First-principles data

Compound & Space group & Method & Electron band mass [mₑ] \\
\hline
ZrAu2Rb2Te4 & C222 & r2SCAN+rVV10 & 0.56 \\